Calculated properties

Calculations on tetragonal AlCo$_{4}$HfMoZn (space group #123) (double counting: fixed, bands: pbesol, kelvin: 600) with PBEsol+DMFT at 600 K with a fixed double counting yield a DMFT magnetic-ion character of the band-edge states (lesser of the two edge values, 0 if there is no gap or a broad band defines it) of 0.00 %.
With PBEsol+DMFT at 600 K with a fixed double counting, we obtain for tetragonal AsFeLa$_{2}$N$_{3}$Ti (space group #129) (double counting: fixed, bands: pbesol, kelvin: 600) a DMFT magnetic-ion character of the band-edge states (lesser of the two edge values, 0 if there is no gap or a broad band defines it) of 0.00 %.
With r²SCAN+DMFT at 600 K with a fixed double counting, we obtain for cubic CoRu$_{7}$Sb$_{4}$Sc$_{4}$ (space group #215) (double counting: fixed, bands: r2scan, kelvin: 600) a DMFT magnetic-ion character of the band-edge states (lesser of the two edge values, 0 if there is no gap or a broad band defines it) of 0.00 %.
With PBEsol+DMFT at 600 K with a fixed double counting, we obtain for orthorhombic As$_{2}$Rh$_{5}$Sr (space group #71) a DMFT magnetic-ion character of the band-edge states (lesser of the two edge values, 0 if there is no gap or a broad band defines it) of 0.00 %.